DFT results

Calculations on rock-salt PbTe (Fm-3m) with GGA-PBEsol yield a unit cell volume of 267.6 Å³ and a number of atoms in the cell of 8.

With r2SCAN+rVV10, we obtain for La2SbO5 (P-1) a unit cell volume (64 atoms) of 1014 Å³.

With MACE-MPA-0 (machine-learned potential), we obtain for 2H-CuScO2 (P6_3/mmc) a unit cell volume (Z = 2) of 104.5 Å³.

Calculations on SrCa2Ga9 (R-3m) with r²SCAN yield a unit cell volume (hexagonal axes) of 737.1 Å³ and a number of formula units Z of 3.

With HSE, we obtain for HfSH2 (R3m) a unit cell volume (hexagonal axes, 12 atoms) of 131.0 Å³.

With GGA-PBEsol, we obtain for Sr2Mg2In (Immm) a unit cell volume of 322.5 Å³ and a number of formula units Z of 2.

Calculations on cubic SrTiO3 (Pm-3m) with r2SCAN+D3(BJ)-ATM yield a unit cell volume (5 atoms) of 59.25 Å³ and a volume per atom of 11.85 Å³.

Calculations on InGa5P3Sb3 (P3m1) with PET-OMat-S (machine-learned potential) yield a unit cell volume (12 atoms) of 315.6 Å³.